Calculated properties

We ran PBEsol on MnPd6Au2 (C2/m) and found that its volume of the conventional unit cell (Z = 2) is 269.4 Å³ and its volume per atom is 14.97 Å³.
When Sr2RuPbO6 (I4/m) is calculated with MACE-MPA-0 (machine-learned potential), the volume of the unit cell (20 atoms) is 289.9 Å³.
When InGa3Te4 (P3m1) is calculated with r²SCAN+rVV10+SOC, the unit cell volume is 252.9 Å³ and the number of formula units Z is 1.
We ran r2SCAN on Zn2In2NbN5 (Cmc21) and found that its cell volume (Z = 4) is 564.8 Å³ and its volume per atom is 14.12 Å³.
We ran r2SCAN on MnCoGe (P63mc) and found that its cell volume V is 77.16 Å³ and its number of atoms in the cell is 6.
We ran SevenNet-0 (machine-learned potential) on NaScRuH6 (F-43m) and found that its unit cell volume is 320.0 Å³ and its number of formula units Z is 4.
When MgZnSeTe (Cc) is calculated with BEEF-vdW, the volume of the unit cell (16 atoms) is 462.0 Å³.
When Mg4PtCu (I422) is calculated with PBEsol, the volume of the conventional unit cell is 216.4 Å³ and the number of atoms in the cell is 12.
We ran r2SCAN on CoCrP2 (Pmc21) and found that its unit cell volume (Z = 2) is 95.28 Å³.
When TiW6Re3 (R-3m) is calculated with r2SCAN, the conventional cell volume (hexagonal axes) is 930.0 Å³ and the number of atoms in the cell is 60.
We ran PET-OMat-S (machine-learned potential) on Ti3MoAl2C2 (P3m1) and found that its cell volume (8 atoms) is 109.9 Å³.
We ran r2SCAN on Nb2O5 (Pbam) and found that its volume of the conventional unit cell (14 atoms) is 240.7 Å³.